First-principles data

With r2SCAN+U, we obtain for K2LiMnCO7P [P2_1/m, monoclinic] an energy above the hull (EAH) of 72 meV atom⁻¹ and a crystallographic density Dx of 2.70 g/cm^3.